Cu3WTe4 [P-43m] / r²SCAN+rVV10 / field gradient's asymmetry (Te): 0.00
LiLa2Al3 [R-3m] / r2SCAN meta-GGA / field gradient's asymmetry (Al): 0.20 / quadrupole coupling size (Al): 6.75 MHz / highest NQR line (Al): 2.01 MHz